ZrNb$_3$C$_4$ (R$\bar{3}$m)
functional: phonons alone in PBEsol, at 300 K
mean free path of electrons at 300 K: 4.2 nm

Sc$_3$PbS (Cmcm)
functional: phonons alone in PBEsol, at 300 K
mean free path of electrons at 300 K: 3.5 nm

ScPdZn (Cmcm)
functional: phonons alone in PBEsol, at 300 K
mean free path of electrons at 300 K: 7.9 nm

YZrN$_2$ (R$\bar{3}$m)
functional: phonons alone in PBEsol, at 300 K
mean free path of electrons at 300 K: 10.0 nm